Calculated properties

PuCd3 in #221; DFT-HSE06 (remark: not the ground state); total spin moment per formula unit 0.00 μB
Ca2Cr2BO7 in #113; PBE+U (remark: another spin order may be lower); net moment per formula unit 5.00 μB
CsCoIO6 in P312; DFT-r2SCAN; net magnetic moment 0.00 μB per formula unit
Mg6Cu16Si7 in #225; DFT-r2SCAN; magnetic moment 0.00 μB/formula unit
La2PdGa in P21/m; DFT-r2SCAN; total spin moment per formula unit 0.00 μB
MnS2 in #164; r2SCAN+rVV10; total magnetic moment per formula unit 0.00 μB
NbWS5 in #186; r2SCAN+rVV10 (remark: the magnetic order is undecided); net magnetic moment 0.76 μB per formula unit
TiTaCoAl5 in #123; DFT-PBEsol (remark: not the ground state); magnetic moment 2.05 μB/formula unit